First-principles data

Formula	Symmetry	Theory	Result
InAl$_{2}$AsBi$_{2}$	P3m1, no. 156	PBEsol	unit cell volume 183.5 Å³; number of formula units Z 1; volume per atom 30.58 Å³
WO$_{5}$P	Fddd, no. 70	r²SCAN+U	unit cell volume (112 atoms) 1408 Å³
Pd3Zn	Pm-3m	SCAN	unit cell volume (Z = 1) 57.51 Å³
MoTiTaS$_{6}$	P3m1, no. 156	HSE06+D3(BJ)	unit cell volume 157.3 Å³; number of formula units Z 1; volume per atom 17.48 Å³